First-principles data

Calculations on BaCa<sub>2</sub>Hg<sub>4</sub> [Immm] with PBEsol yield a DOS near E<sub>F</sub> (about ±0.2 eV) of 0.708 states/eV per atom.

With PBEsol, we obtain for the (11-20) FeCoPt surface [P-6m2] (4.1 Å thin film) a DOS near E<sub>F</sub> (about ±0.2 eV) of 0.920 states/eV per atom, a spin polarization near the Fermi level of -63.50 % and a maximum local spin moment of 2.935 μ_B.

With v2-sregTM, we obtain for the (010) BaPtAuBiSb surface [P2<sub>1</sub>/m] (9.6 Å thin film) a DOS near E<sub>F</sub> (about ±0.2 eV) of 0.414 states/eV per atom.

With HSE06, we obtain for the (100) ScV<sub>2</sub> surface [I4/mmm] (7.9 Å thin film) a DOS near E<sub>F</sub> (about ±0.2 eV) of 0.693 states/eV per atom.